First-principles data

Calculations on CdIn2SiAs4 (space group I-42m) with derived from AMSET without the carriers' screening of phonons (r²SCAN's bands fitted to HSE06's, with spin-orbit coupling), and from the phonons' Boltzmann equation (r²SCAN+rVV10) yield a figure of merit zT at 600 K and optimal hole doping, with κ_l scaled from its 300 K value of 0.355. Calculations on Na2MgSi (space group F-43m) with derived from AMSET without the carriers' screening of phonons (r²SCAN's bands fitted to HSE06's, with spin-orbit coupling), and from the phonons' Boltzmann equation (r²SCAN+rVV10) yield a figure of merit zT at 600 K and optimal hole doping, with κ_l scaled from its 300 K value of 1.42.